DFT results

Ba$_2$SrO$_3$ [Immm], negative charge carriers (e⁻) | HSE06+SOC | highest power factor over relaxation time (300 K) 9.7 ×10¹⁰ W/(m K² s) | highest power factor over relaxation time (600 K) 28 ×10¹⁰ W/(m K² s) | highest power factor over relaxation time (900 K) 50 ×10¹⁰ W/(m K² s)
Ga$_8$As$_7$P [F$\bar{4}$3m], negative charge carriers (e⁻) | HSE06+SOC | highest power factor over relaxation time (300 K) 10 ×10¹⁰ W/(m K² s) | highest power factor over relaxation time (600 K) 40 ×10¹⁰ W/(m K² s) | highest power factor over relaxation time (900 K) 85 ×10¹⁰ W/(m K² s)
BiNb$_3$O$_9$ [P2$_1$/m], negative charge carriers (e⁻) | r²SCAN+SOC | highest power factor over relaxation time (300 K) 12 ×10¹⁰ W/(m K² s) | highest power factor over relaxation time (600 K) 25 ×10¹⁰ W/(m K² s) | highest power factor over relaxation time (900 K) 31 ×10¹⁰ W/(m K² s)
Ca$_2$P$_2$Se$_6$ [P2$_1$/c], negative charge carriers (e⁻) | r²SCAN+SOC | highest power factor over relaxation time (300 K) 13 ×10¹⁰ W/(m K² s) | highest power factor over relaxation time (600 K) 24 ×10¹⁰ W/(m K² s) | highest power factor over relaxation time (900 K) 28 ×10¹⁰ W/(m K² s)
Ni2W(CN)8 [I4/mcm], electrons | r²SCAN+SOC (remark: The undoped crystal's own electrons and holes change the coefficient by 10 μV/K or more up to 10¹⁸ per cm³ at 900 K, and the second set's often at heavier doping and lower temperature too. Those values hang on the gap, and on giving electrons and holes the same relaxation time. r2SCAN usually makes a gap too narrow) | highest power factor over relaxation time (300 K) 4.0 ×10¹⁰ W/(m K² s)
InGaTeO$_6$ [P$\bar{3}$1c], negative charge carriers (e⁻) | HSE06+SOC | highest power factor over relaxation time (300 K) 2.1 ×10¹⁰ W/(m K² s) | highest power factor over relaxation time (600 K) 5.9 ×10¹⁰ W/(m K² s) | highest power factor over relaxation time (900 K) 10 ×10¹⁰ W/(m K² s)
Au$_3$SnP$_7$ [P2$_1$/m], free holes | HSE06+SOC | highest power factor over relaxation time (300 K) 8.5 ×10¹⁰ W/(m K² s) | highest power factor over relaxation time (600 K) 20 ×10¹⁰ W/(m K² s) | highest power factor over relaxation time (900 K) 31 ×10¹⁰ W/(m K² s)
TeSe$_3$O [P1], free holes | HSE06+SOC | highest power factor over relaxation time (300 K) 5.4 ×10¹⁰ W/(m K² s) | highest power factor over relaxation time (600 K) 15 ×10¹⁰ W/(m K² s) | highest power factor over relaxation time (900 K) 23 ×10¹⁰ W/(m K² s)
TaVO$_5$ [Pnma], free holes | HSE06+SOC | highest power factor over relaxation time (300 K) 13 ×10¹⁰ W/(m K² s) | highest power factor over relaxation time (600 K) 20 ×10¹⁰ W/(m K² s) | highest power factor over relaxation time (900 K) 24 ×10¹⁰ W/(m K² s)
CdC$_2$O$_4$·3H$_2$O [P$\bar{1}$], negative charge carriers (e⁻) | HSE06+SOC (remark: The electrons are so heavy that they may hop rather than move in bands, which the calculation assumes) | highest power factor over relaxation time (300 K) 8.0 ×10¹⁰ W/(m K² s) | highest power factor over relaxation time (600 K) 8.9 ×10¹⁰ W/(m K² s) | highest power factor over relaxation time (900 K) 8.9 ×10¹⁰ W/(m K² s)
α-silver aluminate, free holes | HSE06+SOC | highest power factor over relaxation time (300 K) 59 ×10¹⁰ W/(m K² s) | highest power factor over relaxation time (600 K) 100 ×10¹⁰ W/(m K² s) | highest power factor over relaxation time (900 K) 130 ×10¹⁰ W/(m K² s)
CaSnSeS [Pmm2], free holes | HSE06+SOC | highest power factor over relaxation time (with a coefficient of at least 100 microvolt per K, 300 K) 2.6 ×10¹⁰ W/(m K² s) | highest power factor over relaxation time (with a coefficient of at least 100 microvolt per K, 600 K) 7.4 ×10¹⁰ W/(m K² s) | highest power factor over relaxation time (with a coefficient of at least 100 microvolt per K, 900 K) 26 ×10¹⁰ W/(m K² s)
In$_2$AlN$_3$ [Cmc2$_1$], free holes | r²SCAN+SOC | highest power factor over relaxation time (300 K) 16 ×10¹⁰ W/(m K² s) | highest power factor over relaxation time (600 K) 42 ×10¹⁰ W/(m K² s) | highest power factor over relaxation time (900 K) 59 ×10¹⁰ W/(m K² s)
WMoS4 [Cmm2], electrons | r²SCAN+SOC (remark: The undoped crystal's own electrons and holes change the coefficient by 10 μV/K or more up to 10¹⁸ per cm³ at 900 K, and the second set's often at heavier doping and lower temperature too. Those values hang on the gap, and on giving electrons and holes the same relaxation time. r2SCAN usually makes a gap too narrow. HSE06 gives these bands a gap of 1.49 eV) | highest power factor over relaxation time (300 K) 22 ×10¹⁰ W/(m K² s) | highest power factor over relaxation time (600 K) 59 ×10¹⁰ W/(m K² s) | highest power factor over relaxation time (900 K) 91 ×10¹⁰ W/(m K² s)
Ca$_3$MgO$_4$ [Cmmm], negative charge carriers (e⁻) | HSE06+SOC | highest power factor over relaxation time (with a coefficient of at least 100 microvolt per K, 300 K) 6.5 ×10¹⁰ W/(m K² s) | highest power factor over relaxation time (with a coefficient of at least 100 microvolt per K, 600 K) 29 ×10¹⁰ W/(m K² s)
La$_2$Ti$_3$O$_9$ [C2/m], free holes | r²SCAN+SOC | highest power factor over relaxation time (300 K) 23 ×10¹⁰ W/(m K² s) | highest power factor over relaxation time (600 K) 38 ×10¹⁰ W/(m K² s) | highest power factor over relaxation time (900 K) 45 ×10¹⁰ W/(m K² s)